Simulation summary

Al3Sn2F17 (C2/m) by r²SCAN => first-step weight loss due to F2 release 5.9 %
BiIn7Sb2Te6 (C2) by r²SCAN => bulk elastic modulus 26 GPa
LiCu3ZrS4 (P-43m) by HSE => computed band gap 3.08 eV
WMo4Si3 (I4/mcm) by r2SCAN+SOC (remark: doubtful: it includes the strain energy of another functional's geometry) => ΔEf -0.35 eV atom⁻¹
Ca2ZnN2 (I4/mmm), Zn-on-Ca antisite defect, at the allowed chemical potentials that minimize its formation energy by r2SCAN with HSE06 band edges => formation energy with the Fermi level at midgap 2.05 eV
ordered Sc0.2In0.6Al0.2N (R3m), ε_[1-100] = +2%, uniaxial by DD-RSH-CAM => computed lowest direct band-gap energy E_dir 1.571 eV
tetragonal BaNb7O9 (001) deposited on cubic BaZrO3 (100) by r2SCAN+rVV10 (remark: this method failed a lab check: work of separation) => ideal work of separation 2.82 J m⁻²
La2Pd2O5 (P42/m) by GW (G0W0 from r2SCAN) => computed band gap 2.67 eV
NbTi2AlB (P4/mmm) by PET-MAD-S 1.6 (machine-learned potential) => c44 60.43 GPa, Hill-averaged Poisson ratio 0.260, polycrystalline longitudinal elastic wave velocity vl 7.335 km s⁻¹, aggregate shear-wave velocity VS 4.175 km s⁻¹, elastic Debye temperature θD 552.4 K
Mo2GeB2 (I-4m2) by r²SCAN => total magnetic moment per atom 0.00 μB per atom
YZnSn (P63/mmc) by r²SCAN => bulk elastic modulus 71 GPa
ordered In0.5Ga0.5Se (P3m1), +3% [11-20]/[0001] shear strain by r2SCAN+D3(BJ) => lowest zone-center optical phonon frequency (negative if imaginary) 15.71 cm-1
ZnRuO4 (P2/c) by r²SCAN => computed band gap 0.08 eV
Y2Pt2Cu (Immm) by GGA-PBEsol => lowest zone-center optical phonon frequency (negative if imaginary) 74.77 cm-1, electron-phonon coupling parameter 0.269, electron mean free path at 300 K 8.176 nm
Ba3Al2Si2 (001) surface (Immm), outermost layer Ba, subsurface Si by r²SCAN => mean of the two principal surface stresses (tension positive) 1.0 N/m
Sc3Zn8 (Immm) by r²SCAN => Sc-3d N(EF) per eV per Sc atom 1.13, Zn-3d N(EF) per eV per Zn atom 0.013
Co3ZnC (Pm-3m) by r²SCAN => Raman efficiency (strongest line) 0 ×10⁻⁹ per cm per sr, total Raman scattering efficiency S 0 ×10⁻⁹ per cm per sr
diamond (100) with a Zr2Rh overlayer by r2SCAN with HSE06 band edges (remark: this method failed its lab check) => n-type Schottky barrier 3.97 eV, p-type Schottky barrier 1.32 eV
Ru3Al2Si3 (P-1), Ru-site Dy, Wyckoff position 2i (0.04, 0.29, 0.42), at the chemical potential limit that most favours the defect by r2SCAN with HSE06 band edges => defect formation energy of the +1 charge state for EF at the valence band edge 4.06 eV, defect formation energy of the 0 charge state for EF at the valence band edge 4.29 eV, defect formation energy of the -1 charge state for EF at the valence band edge 4.59 eV, defect formation energy of the -2 charge state for EF at the valence band edge 5.24 eV, defect formation energy of the -3 charge state for EF at the valence band edge 5.86 eV
CaSn0.5Ti0.5O3/Ba0.5Sr0.5GeO3 on CaSn0.5Ti0.5O3(001) by a dielectric-dependent hybrid with spin–orbit coupling (remark: this method failed a lab check: barrier for electrons) => conduction band offset (Ba0.5Sr0.5GeO3 relative to CaSn0.5Ti0.5O3) -3.292 eV
C16H18ClNO (P-1) by r2SCAN+rVV10 => energy spacing of the two uppermost valence bands 0.00 eV
CuBi (R-3) by DFT-LDA => total magnetic moment per atom 0.00 μB per atom
Cu2ZnSiSe2S2 (Fmm2), (010) surface, ending in half a plane of Cu over Se, from the bulk band edges by HSE => surface ionization potential 6.00 eV
RbCdCl3 (P63/mmc), -0.75% isotropic strain within the (10-10) plane by HSE => computed band gap 4.92 eV